r²SCAN predicts that orthorhombic Li₄NaF₆ (space group Cmcm, #63) has a field gradient Vzz (Na) of 0.40 ×10²¹ V/m², a field gradient's asymmetry (Na) of 0.85, a quadrupole coupling size (Na) of 1.01 MHz and a highest NQR line (Na) of 0.564 MHz. r²SCAN+rVV10 gives orthorhombic BiCu₂Rb₄Sb (space group Amm2, #38) an energy above hull of 59 meV/atom, a cohesive energy of 2.44 eV/atom, a density of 4.62 g/cm³ and a formation energy with spin-orbit coupling of -0.318 eV/atom. LDA predicts that a (111) film of CoPt3 (about 11 Å thick) has a work function of 5.78 eV. HSE gives Cd on Ag's site in SrAgAsO4 (space group Cmcm) a transition level above valence band (+1/0) of 3.07 eV and a transition level below conduction band (+1/0) of 0.06 eV. HSE predicts that CdCl2-type NiCl₂ (space group R-3m, #166) (lattice parameters and atomic positions from r2SCAN+D3) (remark: on the structure from r²SCAN+D3, of the electrons alone, at long wavelengths) has a refractive index of 1.90 and a birefringence of 0.232. r²SCAN+rVV10 shifted to the HSE06 gap gives Sr3SbP (space group P21/c) a computed onset above band gap of 0.26 eV, an onset of direct absorption at 10 per μm of 1.97 eV, a direct absorption at 589 nm of 18 per μm and an efficiency of an ideal solar cell 0.5 μm thick by direct absorption of 26.9 %. r²SCAN+U+rVV10 predicts that triclinic C₁₂H₁₈Co₃N₄O₁₈ (space group P-1, #2) has a formation energy of -0.87 eV/atom. r²SCAN predicts that orthorhombic Ir₅Sr₂Ge₄ (space group Fmmm, #69) has a colour CIELAB (L*) of 77, a colour CIELAB (a*) of 0.00, a colour CIELAB (b*) of 8 and a colour CIELAB (C*) of 8.